* orthorhombic CeSb2 (space group Cmce, no. 64): r²SCAN+rVV10 Ce-projected spin moment magnitude from a calculation with spin-orbit coupling 0.82 μB, total ms (with SOC) 0.76 μB per formula unit
* tetragonal Pt6CoCr (space group P4/mmm, no. 123): DFT (r2SCAN) Cr-projected spin moment magnitude from a calculation with spin-orbit coupling 3.25 μB, Co-projected spin moment magnitude from a calculation with spin-orbit coupling 2.31 μB
* MnSnSbO6 (space group C2/c): r²SCAN+U Mn-projected spin moment magnitude from a calculation with spin-orbit coupling 3.48 μB, total ms (with SOC) 4.00 μB per formula unit
* CuAmSe2 (space group P3m1): DFT (r2SCAN) Am-projected spin moment magnitude from a calculation with spin-orbit coupling 5.82 μB, total ms (with SOC) 5.86 μB per formula unit
* monoclinic Am2LiBr6 (space group C2/m, no. 12): r²SCAN+rVV10 Am-projected spin moment magnitude from a calculation with spin-orbit coupling 6.00 μB, total ms (with SOC) 12.70 μB per formula unit
* Rb2PaPuO6 (space group P4/mmm): DFT (r2SCAN) Pu-projected spin moment magnitude from a calculation with spin-orbit coupling 2.56 μB
* monoclinic NpCs3F7 (space group Cm, no. 8): r²SCAN+U Np-projected spin moment magnitude from a calculation with spin-orbit coupling 2.48 μB, total ms (with SOC) 2.87 μB per formula unit
* trigonal NiTlRbCl6 (space group P312, no. 149): r²SCAN+U+rVV10 Ni-projected spin moment magnitude from a calculation with spin-orbit coupling 1.69 μB, total ms (with SOC) 2.00 μB per formula unit